Simulation summary

Within r2SCAN with HSE06 band edges, interstitial H in NaVO2F2 [P21] (remark: further charges may be stable) is found to have a transition level above valence band (+1/0) of 2.61 eV and a transition level below conduction band (+1/0) of 1.25 eV.

Sb_Se in disodium triselenide (Na2Se3) [Pnma] (Wyckoff position 4c at (0.38, 0.25, 0.2)) was studied in r2SCAN with HSE06 band edges, where its transition level above valence band (+1/0) equals 0.36 eV, its transition level below conduction band (+1/0) equals 1.03 eV, its transition level above valence band (0/-1) equals 1.21 eV and its transition level below conduction band (0/-1) equals 0.18 eV.

The C_i-Mg_C complex in cubic diamond (carbon) was studied in DFT-r2SCAN (remark: Mg_C–C_i(+1) has rearranged away from the named sites), where its transition level above valence band (+1/-1) equals 2.50 eV.

Interstitial Zr in Ba2Zr7O16 [R-3] was studied in DD-RSH-CAM (remark: further charges may be stable), where its transition level above valence band (+4/+3) equals 4.50 eV, its transition level below conduction band (+4/+3) equals 2.00 eV, its transition level above valence band (+3/+2) equals 5.17 eV, its transition level below conduction band (+3/+2) equals 1.32 eV, its transition level above valence band (+2/+1) equals 5.20 eV and its transition level below conduction band (+2/+1) equals 1.29 eV.

H_i in PdNa2O2 [Immm] was studied in DD-RSH-CAM, where its transition level above valence band (+1/0) equals 2.77 eV, its transition level below conduction band (+1/0) equals 2.09 eV, its transition level above valence band (0/-1) equals 3.79 eV and its transition level below conduction band (0/-1) equals 1.06 eV.

Within DFT-r2SCAN, Pt_i in glassy La2Si2O7 (mean across sites) (remark: the same calculation in HSE06 failed its lab check; a learned potential made the glass) is found to have a transition level above valence band (+2/0) of 1.90 eV.

C_i in glassy AlN (mean across sites) was studied in DFT-r2SCAN (remark: the same calculation in HSE06 failed its lab check in oxides; a learned potential made the glass), where its transition level above valence band (+3/+2) equals -0.50 eV, its transition level above valence band (+2/+1) equals 1.25 eV, its transition level above valence band (+1/0) equals 1.24 eV, its transition level above valence band (0/-1) equals 1.68 eV, its transition level above valence band (-1/-2) equals 2.03 eV and its transition level above valence band (-2/-3) equals 2.87 eV.

Within r2SCAN+rVV10 with HSE06 band edges, Sm_Cd in InCd2AgSe4 [I-42m] (remark: 4f levels left out) is found to have a transition level above valence band (+1/0) of 1.18 eV and a transition level below conduction band (+1/0) of 0.01 eV.

Sn_In in In2Ag2Se3S [C2] was studied in DFT-HSE06, where its transition level above valence band (+1/0) equals 1.15 eV and its transition level below conduction band (+1/0) equals 0.01 eV.

Sb_Ge in zinc metagermanate ilmenite was studied in DFT-HSE06 (remark: further charges may be stable), where its transition level above valence band (+1/0) equals 4.40 eV and its transition level below conduction band (+1/0) equals 0.02 eV.

Sn_Sb in BaSb2B2O7 [R32] was studied in r2SCAN with HSE06 band edges, where its transition level above valence band (0/-1) equals 1.46 eV and its transition level below conduction band (0/-1) equals 2.13 eV.

Within DFT-HSE06, N on Te's site in La2Cu2O2TeS [P4mm] is found to have a transition level above valence band (0/-1) of 0.25 eV and a transition level below conduction band (0/-1) of 2.05 eV.